Computed values

Within a learned potential, harmonic, on a structure that the potential relaxed and DFT didn't, Sc6Be16Si7 (No. 174) is found to have a ratio of the lowest phonon gap's upper edge to its lower (1 if there is no gap) by a learned potential of 1, a zero-point energy by a learned potential of 72.6 meV per atom and a vibrational entropy at 298 K by a learned potential of 455 J/(mol K).
Within a learned potential, harmonic, on a structure that the potential relaxed and DFT didn't, Sr2Nb2O7 (strontium pyroniobate) (No. 46) is found to have a ratio of the lowest phonon gap's upper edge to its lower (1 if there is no gap) by a learned potential of 1.13, a zero-point energy by a learned potential of 62.7 meV per atom and a vibrational entropy at 298 K by a learned potential of 239 J/(mol K). As measured, Sr2Nb2O7 (Cmc21) has a standard entropy of 232.37 J/(mol K) (298.15 K, low-temperature heat capacity).
Within a learned potential, harmonic, on a structure that the potential relaxed and DFT didn't, Au2Sc3F15 (P-1) is found to have a ratio of the lowest phonon gap's upper edge to its lower (1 if there is no gap) by a learned potential of 1.05, a zero-point energy by a learned potential of 53.5 meV per atom and a vibrational entropy at 298 K by a learned potential of 528 J/(mol K).
Na2AgI4 (No. 8) was studied in PET-MAD, harmonic, on a structure that the potential relaxed and DFT didn't, where its ratio of the lowest phonon gap's upper edge to its lower (1 if there is no gap) by a learned potential equals 1.08, its zero-point energy by a learned potential equals 15.2 meV per atom and its vibrational entropy at 298 K by a learned potential equals 366.8 J/(mol K).
RbYTe4 (No. 125) (element: Rb) was studied in a learned potential, harmonic, on a structure that the potential relaxed and DFT didn't, where its ratio of the lowest phonon gap's upper edge to its lower (1 if there is no gap) by a learned potential equals 1.25, its zero-point energy by a learned potential equals 18.9 meV per atom, its vibrational entropy at 298 K by a learned potential equals 273.6 J/(mol K), its mean frequency of Rb's vibrations by a learned potential equals 71 cm⁻¹ and its root-mean-square displacement of Rb along one axis at 298 K by a learned potential equals 0.150 Å.
Within a learned potential, harmonic, on a structure that the potential relaxed and DFT didn't, KGaS2 (potassium thiogallate) (No. 15) is found to have a ratio of the lowest phonon gap's upper edge to its lower (1 if there is no gap) by a learned potential of 1.38, a zero-point energy by a learned potential of 36.4 meV per atom and a vibrational entropy at 298 K by a learned potential of 130.4 J/(mol K).
Within a learned potential, harmonic, on a structure that the potential relaxed and DFT didn't, BaMg2P2 (No. 139) (element: Ba) is found to have a ratio of the lowest phonon gap's upper edge to its lower (1 if there is no gap) by a learned potential of 1, a zero-point energy by a learned potential of 39.7 meV per atom, a vibrational entropy at 298 K by a learned potential of 148.5 J/(mol K), a mean frequency of Ba's vibrations by a learned potential of 68 cm⁻¹ and a root-mean-square displacement of Ba along one axis at 298 K by a learned potential of 0.124 Å.
Sc2WO6 (No. 19) was studied in a learned potential, harmonic, on a structure that the potential relaxed and DFT didn't, where its ratio of the lowest phonon gap's upper edge to its lower (1 if there is no gap) by a learned potential equals 1.05, its zero-point energy by a learned potential equals 72.7 meV per atom and its vibrational entropy at 298 K by a learned potential equals 155.7 J/(mol K).
Within a learned potential, harmonic, on a structure that the potential relaxed and DFT didn't, Ba2Ga2H9F (No. 146) is found to have a ratio of the lowest phonon gap's upper edge to its lower (1 if there is no gap) by a learned potential of 1.48, a zero-point energy by a learned potential of 131.0 meV per atom and a vibrational entropy at 298 K by a learned potential of 249 J/(mol K).
RbNi4O8 (No. 12) (element: Ni) was studied in a learned potential, harmonic, on a structure that the potential relaxed and DFT didn't, where its ratio of the lowest phonon gap's upper edge to its lower (1 if there is no gap) by a learned potential equals 1, its zero-point energy by a learned potential equals 77.3 meV per atom, its vibrational entropy at 298 K by a learned potential equals 216 J/(mol K), its mean frequency of Ni's vibrations by a learned potential equals 357 cm⁻¹ and its root-mean-square displacement of Ni along one axis at 298 K by a learned potential equals 0.073 Å.
Within a learned potential, harmonic, on a structure that the potential relaxed and DFT didn't, Ba2PbZrO6 (P4/nbm) is found to have a ratio of the lowest phonon gap's upper edge to its lower (1 if there is no gap) by a learned potential of 1.1, a zero-point energy by a learned potential of 50.7 meV per atom and a vibrational entropy at 298 K by a learned potential of 260 J/(mol K).
BeZnSn2Sb4 (I-4) was studied in PET-OMAD, harmonic (on a structure that the potential relaxed and DFT didn't), where its ratio of the lowest phonon gap's upper edge to its lower (1 if there is no gap) by a learned potential equals 1.05, its zero-point energy by a learned potential equals 29.6 meV per atom, its vibrational entropy at 298 K by a learned potential equals 313.6 J/(mol K) and its harmonic heat capacity at 298 K by a learned potential equals 186.4 J/(mol K).
Within a learned potential, harmonic, on a structure that the potential relaxed and DFT didn't, CsErZnTe3 (No. 63) (element: Cs) is found to have a ratio of the lowest phonon gap's upper edge to its lower (1 if there is no gap) by a learned potential of 1, a zero-point energy by a learned potential of 18.2 meV per atom, a vibrational entropy at 298 K by a learned potential of 283.2 J/(mol K), a mean frequency of Cs's vibrations by a learned potential of 55 cm⁻¹ and a root-mean-square displacement of Cs along one axis at 298 K by a learned potential of 0.158 Å.
MnNiGeSb (No. 156) was studied in PET-OMat, harmonic (on a structure that the potential relaxed and DFT didn't), where its ratio of the lowest phonon gap's upper edge to its lower (1 if there is no gap) by a learned potential equals 1.08, its zero-point energy by a learned potential equals 29.4 meV per atom, its vibrational entropy at 298 K by a learned potential equals 138.0 J/(mol K) and its harmonic heat capacity at 298 K by a learned potential equals 94.4 J/(mol K).
Li2Lu2Cu2P3 (No. 164) was studied in a learned potential, harmonic, on a structure that the potential relaxed and DFT didn't, where its ratio of the lowest phonon gap's upper edge to its lower (1 if there is no gap) by a learned potential equals 1.23, its zero-point energy by a learned potential equals 43.8 meV per atom and its vibrational entropy at 298 K by a learned potential equals 249.3 J/(mol K).
AcCdInO4 (No. 62) was studied in PET-MAD, harmonic, on a structure that the potential relaxed and DFT didn't, where its ratio of the lowest phonon gap's upper edge to its lower (1 if there is no gap) by a learned potential equals 1.08, its zero-point energy by a learned potential equals 48.9 meV per atom and its vibrational entropy at 298 K by a learned potential equals 187.6 J/(mol K).
Within PET-MAD, harmonic (on a structure that the potential relaxed and DFT didn't), SrAuGe (No. 187) is found to have a ratio of the lowest phonon gap's upper edge to its lower (1 if there is no gap) by a learned potential of 1.29, a zero-point energy by a learned potential of 20.0 meV per atom, a vibrational entropy at 298 K by a learned potential of 132.0 J/(mol K) and a harmonic heat capacity at 298 K by a learned potential of 72.9 J/(mol K).
Within PET-MAD, harmonic, on a structure that the potential relaxed and DFT didn't, Rh3Zn5 (No. 62) is found to have a ratio of the lowest phonon gap's upper edge to its lower (1 if there is no gap) by a learned potential of 1, a zero-point energy by a learned potential of 29.6 meV per atom and a vibrational entropy at 298 K by a learned potential of 272.0 J/(mol K).
Within a learned potential, harmonic, on a structure that the potential relaxed and DFT didn't, Rh2Sn (No. 62) (element: Sn) is found to have a ratio of the lowest phonon gap's upper edge to its lower (1 if there is no gap) by a learned potential of 1, a zero-point energy by a learned potential of 28.3 meV per atom, a vibrational entropy at 298 K by a learned potential of 105.3 J/(mol K), a mean frequency of Sn's vibrations by a learned potential of 156 cm⁻¹ and a root-mean-square displacement of Sn along one axis at 298 K by a learned potential of 0.071 Å.
Within PET-MAD, harmonic (on a structure that the potential relaxed and DFT didn't), Mg3Zr2N3 (No. 139) is found to have a ratio of the lowest phonon gap's upper edge to its lower (1 if there is no gap) by a learned potential of 1, a zero-point energy by a learned potential of 57.6 meV per atom, a vibrational entropy at 298 K by a learned potential of 160.8 J/(mol K) and a harmonic heat capacity at 298 K by a learned potential of 163.2 J/(mol K).
Within a learned potential, harmonic, on a structure that the potential relaxed and DFT didn't, BaPt2Al2 (No. 139) is found to have a ratio of the lowest phonon gap's upper edge to its lower (1 if there is no gap) by a learned potential of 1.89, a zero-point energy by a learned potential of 29.9 meV per atom and a vibrational entropy at 298 K by a learned potential of 185.5 J/(mol K).
Within PET-MAD, harmonic (on a structure that the potential relaxed and DFT didn't), Cs2PtPo2 (No. 71) is found to have a ratio of the lowest phonon gap's upper edge to its lower (1 if there is no gap) by a learned potential of 1.08, a zero-point energy by a learned potential of 13.1 meV per atom, a vibrational entropy at 298 K by a learned potential of 274.0 J/(mol K) and a harmonic heat capacity at 298 K by a learned potential of 123.5 J/(mol K).
MoTc2Ga2Ge4 (I4mm) was studied in PET-MAD, harmonic (on a structure that the potential relaxed and DFT didn't), where its ratio of the lowest phonon gap's upper edge to its lower (1 if there is no gap) by a learned potential equals 1, its zero-point energy by a learned potential equals 33.1 meV per atom, its vibrational entropy at 298 K by a learned potential equals 274.5 J/(mol K) and its harmonic heat capacity at 298 K by a learned potential equals 210.6 J/(mol K).
Within a learned potential, harmonic, on a structure that the potential relaxed and DFT didn't, Na2HgSnS4 (No. 121) is found to have a ratio of the lowest phonon gap's upper edge to its lower (1 if there is no gap) by a learned potential of 1.15, a zero-point energy by a learned potential of 34.6 meV per atom and a vibrational entropy at 298 K by a learned potential of 280.0 J/(mol K).
TiNb8Ga (R3m) was studied in a learned potential, harmonic, on a structure that the potential relaxed and DFT didn't, where its ratio of the lowest phonon gap's upper edge to its lower (1 if there is no gap) by a learned potential equals 1, its zero-point energy by a learned potential equals 29.4 meV per atom and its vibrational entropy at 298 K by a learned potential equals 339 J/(mol K).
Within a learned potential, harmonic, on a structure that the potential relaxed and DFT didn't, Na2NiIrH6 (No. 225) (element: H) is found to have a ratio of the lowest phonon gap's upper edge to its lower (1 if there is no gap) by a learned potential of 1.05, a zero-point energy by a learned potential of 129.6 meV per atom, a vibrational entropy at 298 K by a learned potential of 144 J/(mol K), a frequency of the octahedra's tilt (negative if imaginary) by a learned potential of 476 cm⁻¹, a mean frequency of H's vibrations by a learned potential of 1045 cm⁻¹ and a root-mean-square displacement of H along one axis at 298 K by a learned potential of 0.156 Å.
LiBF4 (lithium tetrafluoroborate) (No. 63) was studied in a learned potential, harmonic, on a structure that the potential relaxed and DFT didn't, where its ratio of the lowest phonon gap's upper edge to its lower (1 if there is no gap) by a learned potential equals 1.38, its zero-point energy by a learned potential equals 84.5 meV per atom and its vibrational entropy at 298 K by a learned potential equals 112.2 J/(mol K).
Within PET-MAD, harmonic (on a structure that the potential relaxed and DFT didn't), Hf9Ge5Te7 (No. 156) is found to have a ratio of the lowest phonon gap's upper edge to its lower (1 if there is no gap) by a learned potential of 1.14, a zero-point energy by a learned potential of 23.9 meV per atom, a vibrational entropy at 298 K by a learned potential of 850 J/(mol K) and a harmonic heat capacity at 298 K by a learned potential of 504 J/(mol K).
Na4LiF5 (No. 166) (element: Li) was studied in PET-MAD, harmonic (on a structure that the potential relaxed and DFT didn't), where its ratio of the lowest phonon gap's upper edge to its lower (1 if there is no gap) by a learned potential equals 1, its zero-point energy by a learned potential equals 45.4 meV per atom, its vibrational entropy at 298 K by a learned potential equals 240 J/(mol K), its harmonic heat capacity at 298 K by a learned potential equals 221 J/(mol K), its mean frequency of Li's vibrations by a learned potential equals 270 cm⁻¹ and its root-mean-square displacement of Li along one axis at 298 K by a learned potential equals 0.177 Å.
Sc7Zr3Si6 (No. 189) was studied in PET-MAD, harmonic, on a structure that the potential relaxed and DFT didn't, where its ratio of the lowest phonon gap's upper edge to its lower (1 if there is no gap) by a learned potential equals 1, its zero-point energy by a learned potential equals 38.6 meV per atom and its vibrational entropy at 298 K by a learned potential equals 443 J/(mol K).
HP-LaPtSn was studied in a learned potential, harmonic, on a structure that the potential relaxed and DFT didn't, where its ratio of the lowest phonon gap's upper edge to its lower (1 if there is no gap) by a learned potential equals 1, its zero-point energy by a learned potential equals 20.4 meV per atom and its vibrational entropy at 298 K by a learned potential equals 128.1 J/(mol K).
CsPH2 (No. 11) was studied in a learned potential, harmonic, on a structure that the potential relaxed and DFT didn't, where its ratio of the lowest phonon gap's upper edge to its lower (1 if there is no gap) by a learned potential equals 1.14, its zero-point energy by a learned potential equals 109.1 meV per atom and its vibrational entropy at 298 K by a learned potential equals 129.2 J/(mol K).